| compound | symmetry | functional | electron effective mass [m_e] |
|---|---|---|---|
| rubidium vanadium selenide (Rb3VSe4) | I-43m | r2SCAN | 1.20 |